{"formula": "CdNi2Br6", "sg": "P-31m", "xc": "SCAN", "remark": "doubtful", "harmonic average of the effective mass of holes over crystal directions [mₑ]": 0.925}
{"formula": "BaCdTiSe4", "sg": "P2_1/m", "xc": "r²SCAN", "harmonic average of the effective mass of holes over crystal directions [mₑ]": 1.119}
{"formula": "NaLi2AuI4", "sg": "I-42m", "xc": "WC", "harmonic average of the effective mass of holes over crystal directions [mₑ]": 1.056, "shear modulus (VRH average) [GPa]": 2.05, "isotropic Young's modulus in the Voigt–Reuss–Hill (VRH) scheme [GPa]": 5.93, "C11 [GPa]": 21.11, "C12 [GPa]": 17.05}
{"formula": "RbKSeS", "sg": "P3m1", "xc": "SCAN", "harmonic average of the effective mass of holes over crystal directions [mₑ]": 2.005}
{"formula": "Ga2TeSe", "sg": "C2/m", "case": "two-dimensional (2D) nanosheet, N = 2 layers", "xc": "rVV10", "harmonic average of the effective mass of holes over crystal directions [mₑ]": 1.426}
{"formula": "Ga4AlP5", "sg": "Imm2", "xc": "GGA-PBEsol", "harmonic average of the effective mass of holes over crystal directions [mₑ]": 0.234, "shear modulus (VRH average) [GPa]": 51.37, "isotropic Young's modulus in the Voigt–Reuss–Hill (VRH) scheme [GPa]": 128.4, "Poisson's ratio from the Hill-averaged bulk and shear moduli": 0.249, "HV (empirical estimate) [GPa]": 7.757, "polycrystalline longitudinal elastic wave velocity vl [km/s]": 6.372}
{"formula": "Pb2SeTe", "case": "two-dimensional (2D) nanosheet", "xc": "DFT-LDA", "remark": "doubtful", "harmonic average of the effective mass of holes over crystal directions [mₑ]": 0.110}
{"formula": "3R-CuCNS", "case": "+1.6% uniaxial strain parallel to [11-20]", "xc": "r²SCAN", "harmonic average of the effective mass of holes over crystal directions [mₑ]": 0.707, "E(ε) − E(0) [meV/atom]": 0.420, "σ_uniaxial (tensile > 0) [GPa]": 0.589}
{"formula": "Ba3SnTe4", "sg": "Pm-3m", "xc": "GGA-PBEsol", "remark": "doubtful", "harmonic average of the effective mass of holes over crystal directions [mₑ]": 0.142}
{"formula": "strontium arsenide (Sr3As2)", "sg": "P-3m1", "xc": "vdW-DF3-opt2", "harmonic average of the effective mass of holes over crystal directions [mₑ]": 0.268, "shear modulus (VRH average) [GPa]": 16.78, "isotropic Young's modulus in the Voigt–Reuss–Hill (VRH) scheme [GPa]": 43.39, "C11 [GPa]": 66.73, "C12 [GPa]": 30.60}
{"formula": "CsKGa2S4", "sg": "I422", "xc": "r²SCAN", "harmonic average of the effective mass of holes over crystal directions [mₑ]": 0.798, "maximum phonon frequency at Γ (simulation cell) [1/cm]": 376.3, "formation energy referenced to the I4/mcm phases of KGaS2 and CsGaS2 [meV/atom]": 8.551}
{"formula": "barium molybdate (BaMoO4)", "sg": "I4_1/amd", "xc": "r²SCAN+rVV10", "remark": "doubtful", "harmonic average of the effective mass of holes over crystal directions [mₑ]": 2.616}
{"formula": "ScVO4", "sg": "P2/c", "xc": "DFT-LDA", "remark": "doubtful", "harmonic average of the effective mass of holes over crystal directions [mₑ]": 1.370}
{"formula": "Al2Se3", "sg": "Imm2", "xc": "GGA-PBEsol", "harmonic average of the effective mass of holes over crystal directions [mₑ]": 0.854}
{"formula": "C6Cl4F8N2O6", "sg": "P-1", "xc": "HSE06+D3(BJ)", "remark": "doubtful", "harmonic average of the effective mass of holes over crystal directions [mₑ]": 2.827}
{"formula": "SnSi5N8", "sg": "Pm", "case": "shear strain of +4.5% between the [010] and [001] directions", "xc": "GGA-PBEsol", "harmonic average of the effective mass of holes over crystal directions [mₑ]": 1.251, "median photon energy of the optical transitions [eV]": 8.786, "E(ε) − E(0) [meV/atom]": 5.820, "shear stress component [GPa]": 3.649}
{"formula": "In2AlGaB2N6", "sg": "P1", "xc": "r²SCAN", "harmonic average of the effective mass of holes over crystal directions [mₑ]": 1.607}
{"formula": "Hf2ZrS4Se2", "sg": "P3m1", "xc": "rVV10", "harmonic average of the effective mass of holes over crystal directions [mₑ]": 0.310, "shear modulus (VRH average) [GPa]": 24.14, "isotropic Young's modulus in the Voigt–Reuss–Hill (VRH) scheme [GPa]": 59.83, "C11 [GPa]": 127.4, "C12 [GPa]": 26.62}
{"formula": "Mg2CdZnTe4", "sg": "I-42m", "case": "(001) biaxial strain, ε = +1%", "xc": "r²SCAN", "harmonic average of the effective mass of holes over crystal directions [mₑ]": 0.345, "E(ε) − E(0) [meV/atom]": 0.848, "⟨σ∥⟩ (tension positive) [GPa]": 0.431}
{"formula": "FrKNaAs", "sg": "P-3m1", "xc": "r²SCAN+D3(BJ)+SOC", "remark": "doubtful: it relaxed to a cell whose proportions differ from the given one's by over 8%", "harmonic average of the effective mass of holes over crystal directions [mₑ]": 1.054}
{"formula": "ZnCd2Al2Se6", "sg": "P1", "xc": "GGA-PBEsol", "harmonic average of the effective mass of holes over crystal directions [mₑ]": 0.636, "shear modulus (VRH average) [GPa]": 17.58, "isotropic Young's modulus in the Voigt–Reuss–Hill (VRH) scheme [GPa]": 45.62, "maximum phonon frequency at Γ (simulation cell) [1/cm]": 350.9, "formation energy referenced to the R3 phases of Zn3Al2Se6 and Cd3Al2Se6 [meV/atom]": 1.477, "Poisson's ratio from the Hill-averaged bulk and shear moduli": 0.298}
{"formula": "AcLaTl2Te3Se", "sg": "C2/m", "xc": "r²SCAN", "harmonic average of the effective mass of holes over crystal directions [mₑ]": 0.317}
{"formula": "RbInO2", "sg": "R-3m", "xc": "GGA-PBEsol", "remark": "doubtful", "harmonic average of the effective mass of holes over crystal directions [mₑ]": 1.315}
{"formula": "CaSnTeO6", "sg": "P312", "case": "+1% uniaxial strain parallel to [1-100]", "xc": "r²SCAN", "harmonic average of the effective mass of holes over crystal directions [mₑ]": 3.518, "E(ε) − E(0) [meV/atom]": 0.701, "σ_uniaxial (tensile > 0) [GPa]": 1.835}